DFT results

Boltzmann equation in PET-OMat, on a structure that the potential relaxed and DFT didn't predicts that orthorhombic Ni2GeO4 [Pnma] (temperature: 300) has an avg. phonon linewidth/frequency (300 K, BTE, ML potential) of 1.79 %, an off-diagonal share of the lattice thermal conductivity at 300 K in an MLIP-based BTE calculation of 4.33 %, a proportion of heat-carrying phonon scattering due to 4-phonon interactions at 300 K (Peierls-Boltzmann equation, machine-learning force field) of 4.4 % and a phonon MFP at 50% of cumulative κL at 300 K from the Boltzmann transport equation with an MLIP of 45.7 nm.